Computed values

## Mg2AuInSe4 (I-42m)
r2SCAN+rVV10 results
principal EFG component V_zz at the Mg site: 0.29 ×10²¹ V/m²
η of the EFG at Mg: 0.00
Mg quadrupolar coupling constant C_Q (absolute value): 1.40 MHz
maximum magnesium nuclear quadrupole resonance (NQR) frequency: 0.420 MHz
principal EFG component V_zz at the In site: -1.64 ×10²¹ V/m²
η of the EFG at In: 0.00

## LiLa2OsO6 (P21/c)
r²SCAN results
principal EFG component V_zz at the Li site: -0.034 ×10²¹ V/m²
Li quadrupolar coupling constant C_Q (absolute value): 0.033 MHz
maximum lithium nuclear quadrupole resonance (NQR) frequency: 0.017 MHz
principal EFG component V_zz at the La site: -10.3 ×10²¹ V/m²
η of the EFG at La: 0.49